Calculations on FeCoSi [Pnma] with DFT-PBEsol yield a bulk elastic modulus of 240 GPa.
With DFT (r2SCAN), we obtain for CsRb3Os2O8 [P-3m1] a n(O 2p) per atom summed over filled states of 4.9 and a DOS-weighted average of E − E_VBM over occupied O 2p states of -4.55 eV.
Calculations on Be2Si [Fm-3m] with DFT (r2SCAN) yield a formation enthalpy of 0.3 eV/atom.
With DFT (r2SCAN), we obtain for BaSrMgB2S6 [Cm] (-1% biaxial strain in the (100) plane) a lowest Γ-point phonon frequency excluding acoustic modes (imaginary reported as negative) of -45.65 cm-1, a relative permittivity εr (electronic contribution, averaged over directions) of 4.713 and a direction-averaged n(0) of 2.171.